{"compound": "BaAgGa", "space_group": "P213", "method": "r²SCAN", "cell volume V (Z = 4) [Å³]": 347.6}
{"compound": "BaHg2SnSe4", "space_group": "No. 23", "method": "PBE", "cell volume V (16 atoms) [Å³]": 493.9, "volume per atom [Å³]": 30.87}
{"compound": "Zr2Pd4ZnAl", "space_group": "No. 164", "method": "PET-OMat-S (machine-learned potential)", "unit cell volume (Z = 1) [Å³]": 138.8}
{"compound": "CsNaMgO2", "space_group": "No. 15", "method": "r²SCAN", "cell volume V (Z = 4) [Å³]": 334.6, "volume per atom [Å³]": 16.73}
{"compound": "Be3Mg3S5Te", "space_group": "No. 156", "method": "SCAN+rVV10", "unit cell volume (12 atoms) [Å³]": 235.0}
{"compound": "MgYCu3Ag", "space_group": "No. 160", "method": "r²SCAN-L", "unit cell volume (hexagonal axes) [Å³]": 300.3, "number of atoms in the cell": 18}
{"compound": "MnAlSi", "space_group": "No. 62", "method": "r²SCAN", "conventional cell volume (12 atoms) [Å³]": 142.1, "volume per atom [Å³]": 11.84}
{"compound": "CdSnO2", "space_group": "No. 99", "method": "rev-vdW-DF2", "cell volume (4 atoms) [Å³]": 69.67, "volume per atom [Å³]": 17.42}
{"compound": "HgSO4", "space_group": "No. 31", "method": "PBE+D3", "volume of the conventional unit cell (Z = 2) [Å³]": 157.9}
{"compound": "SiGe7", "space_group": "R3", "method": "GFN1-xTB (tight binding)", "unit-cell volume (hexagonal axes) [Å³]": 533.2, "number of atoms in the cell": 24}
{"compound": "ZrWO5", "space_group": "No. 107", "method": "r²SCAN+rVV10", "unit-cell volume (14 atoms) [Å³]": 273.3}
{"compound": "FeCo3", "space_group": "No. 123", "method": "MEAM (force field)", "volume of the unit cell (Z = 1) [Å³]": 45.23}
{"compound": "Ba2SnTiO6", "space_group": "No. 123", "method": "PBEsol", "unit-cell volume [Å³]": 132.9, "number of formula units Z": 1}
{"compound": "BaAg2Zn2", "space_group": "I4/mmm", "method": "PBEsol", "unit cell volume [Å³]": 222.7, "number of atoms in the cell": 10}
{"compound": "Hg2Mo2O7", "space_group": "No. 2", "method": "r²SCAN", "unit cell volume [Å³]": 332.2, "number of atoms in the cell": 22}
{"compound": "ZrSiO4", "space_group": "No. 8", "method": "rigid-ion Morse (force field)", "unit-cell volume [Å³]": 292.5, "number of formula units Z": 2}
{"compound": "D022 VAl3", "space_group": "I4/mmm", "method": "WC", "unit-cell volume (8 atoms) [Å³]": 116.2}
{"compound": "Ba4Ni", "space_group": "No. 43", "method": "r²SCAN", "cell volume [Å³]": 2073, "number of atoms in the cell": 40}
{"compound": "Al2O2Se", "space_group": "I4/mmm", "method": "SevenNet-0 (machine-learned potential)", "volume of the conventional unit cell (Z = 2) [Å³]": 124.2}
{"compound": "YGaAlN3", "space_group": "No. 44", "method": "PBE", "volume of the unit cell [Å³]": 134.3, "number of atoms in the cell": 12, "volume per atom [Å³]": 11.19}
{"compound": "Ti2Pt2S7Te", "space_group": "No. 8", "method": "r²SCAN+D3(BJ)", "volume of the unit cell (24 atoms) [Å³]": 478.5}
{"compound": "TiGeSi", "space_group": "No. 22", "method": "PET-OMAD-S (machine-learned potential)", "unit cell volume (24 atoms) [Å³]": 351.1}
{"compound": "VSBr", "space_group": "P-3m1", "method": "r²SCAN+rVV10", "volume of the unit cell [Å³]": 131.9, "number of atoms in the cell": 6}
{"compound": "Pd3In", "space_group": "No. 166", "method": "HSE06", "conventional cell volume (hexagonal axes, 12 atoms) [Å³]": 192.5, "volume per atom [Å³]": 16.04}